LiO2I (space group Cmcm) by rev-vdW-DF2 (remark: doubtful) => lattice parameter b 7.306 Å